Simulation summary

[r2SCAN+rVV10 with HSE06 band edges] ZnIn₂Te₃Se (P1), N_{Te} defect, 1a site (0.39, 0.36, 0.73), most favorable growth conditions for the defect (remark: further charges may be stable): E_form at the VBM (q = +1) = 4.13 eV, E_form at the VBM (q = 0) = 3.24 eV, E_form at the VBM (q = -1) = 3.62 eV
[r2SCAN with HSE06 band edges] Ba2SrSeO6 (Fm-3m), Sr vacancy, in the growth that favours it most: E_form at the VBM (q = -2) = 4.68 eV
[r2SCAN with HSE06 band edges] ε-Ag₂V₄O₁₁ (C2/m), F_{O} defect, Wyckoff position 4i (0.18, 0, 0.02), chemical potentials set by the decomposition products (remark: further charges may be stable): E_form at the VBM (q = +1) = -1.29 eV, E_form at the VBM (q = -1) = 2.65 eV
[r2SCAN with HSE06 band edges] Y3CuO6 (P-1), Y vacancy, site 2i at 0.39 0.47 0.73, in equilibrium with the phases into which the crystal would decompose (remark: further charges may be stable): E_form at the VBM (q = +2) = 2.08 eV, E_form at the VBM (q = +1) = 2.35 eV, E_form at the VBM (q = 0) = 3.07 eV, E_form at the VBM (q = -1) = 4.29 eV, E_form at the VBM (q = -2) = 6.01 eV, E_form at the VBM (q = -3) = 7.81 eV
[r2SCAN+rVV10 with HSE06 band edges] ZnAlSbTe (R3m), V_{Te} defect, defect formation energy minimized over growth conditions (remark: further charges may be stable): E_form at the VBM (q = +2) = 1.51 eV, E_form at the VBM (q = +1) = 2.15 eV, E_form at the VBM (q = 0) = 2.42 eV, E_form at the VBM (q = -1) = 3.84 eV, E_form at the VBM (q = -2) = 4.88 eV
[r2SCAN+rVV10 with HSE06 band edges] PdSe2O5 (C2/c), interstitial Cu, in equilibrium with the phases into which the crystal would decompose (remark: further charges may be stable): E_form at the VBM (q = +1) = 0.58 eV, E_form at the VBM (q = 0) = 2.59 eV
[r2SCAN+rVV10 with HSE06 band edges] 2H-SnS2 (P-3m1), Fe on Sn's site, in the growth that favours it most (remark: further charges may be stable): E_form at the VBM (q = +4) = -1.52 eV, E_form at the VBM (q = +3) = -0.69 eV, E_form at the VBM (q = +2) = 0.11 eV, E_form at the VBM (q = +1) = 0.67 eV, E_form at the VBM (q = 0) = 1.17 eV, E_form at the VBM (q = -1) = 2.59 eV
[r2SCAN with HSE06 band edges] monoclinic Ba₂TiO₄, V_{Ba} defect, Wyck. 4e, frac. coords 0.31 0.16 0.07, defect's lowest-energy growth limit (remark: further charges may be stable): E_form at the VBM (q = 0) = 3.96 eV, E_form at the VBM (q = -1) = 4.57 eV, E_form at the VBM (q = -2) = 5.96 eV
[r2SCAN with HSE06 band edges] Rb2Cu2TiS4 (P42/mcm), interstitial H, in the growth that favours it most (remark: further charges may be stable): E_form at the VBM (q = +1) = 0.58 eV, E_form at the VBM (q = 0) = 2.32 eV, E_form at the VBM (q = -1) = 4.05 eV
[r2SCAN+rVV10 with HSE06 band edges] C₉H₅CrNO₄ (P2₁/c), V_{O} defect, 4e (0.45, 0.62, 0.05), μ_i from equilibrium with the host's decomposition phases: E_form at the VBM (q = +1) = 1.43 eV, E_form at the VBM (q = 0) = 1.66 eV, E_form at the VBM (q = -1) = 3.97 eV
[r2SCAN with HSE06 band edges] Be₂Si₂AsP₃ (C2), C_{As} defect, defect formation energy minimized over growth conditions: E_form at the VBM (q = 0) = 2.47 eV, E_form at the VBM (q = -1) = 2.53 eV
[r2SCAN+rVV10 with HSE06 band edges] YGaS₃ (Ama2), Gaᵢ defect, defect formation energy minimized over growth conditions (remark: further charges may be stable): E_form at the VBM (q = +3) = -2.50 eV, E_form at the VBM (q = +2) = -1.61 eV, E_form at the VBM (q = +1) = -0.93 eV
[r2SCAN with HSE06 band edges] defect chalcopyrite ZnGa₂Se₄ (I4̄), N_{Se} defect, defect formation energy minimized over growth conditions (remark: further charges may be stable): E_form at the VBM (q = +2) = 3.29 eV, E_form at the VBM (q = +1) = 3.47 eV, E_form at the VBM (q = 0) = 2.58 eV, E_form at the VBM (q = -1) = 3.44 eV
[r2SCAN with HSE06 band edges] LiPrO2 (P21/c), interstitial H, in the growth that favours it most: E_form at the VBM (q = +1) = -1.62 eV, E_form at the VBM (q = -1) = 4.89 eV
[r2SCAN with HSE06 band edges] ilmenite-type MgGeO₃, Hᵢ defect, defect formation energy minimized over growth conditions: E_form at the VBM (q = +1) = -2.04 eV, E_form at the VBM (q = -1) = 8.49 eV
[r2SCAN+rVV10 with HSE06 band edges] TlGeS₂ (Pnma), F_{S} defect, growth environment most conducive to this defect, lattice site 4c (0.01, 0.25, 0.92): E_form at the VBM (q = +1) = -0.48 eV, E_form at the VBM (q = -1) = 1.96 eV
[r2SCAN with HSE06 band edges] ternary skutterudite Ge3Ir2S3 (R-3), F on S's site, site 18f at 0.03 0.19 0.83, in the growth that favours it most (remark: further charges may be stable): E_form at the VBM (q = +1) = 1.09 eV, E_form at the VBM (q = 0) = 2.12 eV, E_form at the VBM (q = -1) = 2.94 eV, E_form at the VBM (q = -3) = 6.26 eV
[r2SCAN+rVV10 with HSE06 band edges] AgAl3As2Te2 (#115), terbium replacing silver, in the growth that favours it most (remark: further charges may be stable): E_form at the VBM (q = +2) = 0.90 eV, E_form at the VBM (q = +1) = 1.84 eV
[r2SCAN with HSE06 band edges] anticotunnite Li₂O, Zn_{Li} defect, growth environment most conducive to this defect, lattice site 4c (0.14, 0.25, 0.58): E_form at the VBM (q = +1) = -1.61 eV, E_form at the VBM (q = 0) = 3.84 eV, E_form at the VBM (q = -1) = 8.59 eV, E_form at the VBM (q = -2) = 14.41 eV, E_form at the VBM (q = -3) = 20.57 eV
[r2SCAN with HSE06 band edges] InGa₇As₈ (F4̄3m), Mg_{In} defect, defect formation energy minimized over growth conditions: E_form at the VBM (q = 0) = 0.87 eV, E_form at the VBM (q = -1) = 0.90 eV
[r2SCAN with HSE06 band edges] Sc₂S₃ (P1̄), V_{S} defect, 2i site at (0.35, 0.22, 0.38), under the growth conditions most favorable for the defect (remark: further charges may be stable): E_form at the VBM (q = +2) = -1.12 eV, E_form at the VBM (q = +1) = 0.95 eV, E_form at the VBM (q = 0) = 3.15 eV
[r2SCAN with HSE06 band edges] BeSiAsP (I2₁2₁2₁), Be_{Si} defect, defect formation energy minimized over growth conditions (remark: further charges may be stable): E_form at the VBM (q = -1) = 1.78 eV, E_form at the VBM (q = -2) = 2.42 eV
[r2SCAN with HSE06 band edges] YBiO4 (P2/c), Bi vacancy, in equilibrium with the phases into which the crystal would decompose: E_form at the VBM (q = +3) = -0.01 eV, E_form at the VBM (q = +2) = 0.41 eV, E_form at the VBM (q = 0) = 3.50 eV, E_form at the VBM (q = -1) = 5.80 eV, E_form at the VBM (q = -2) = 7.96 eV, E_form at the VBM (q = -3) = 10.65 eV
[r2SCAN+rVV10 with HSE06 band edges] BiInS₃ (P2₁/m), Sᵢ defect, defect formation energy minimized over growth conditions (remark: further charges may be stable): E_form at the VBM (q = +1) = 0.40 eV, E_form at the VBM (q = 0) = 0.99 eV, E_form at the VBM (q = -2) = 3.83 eV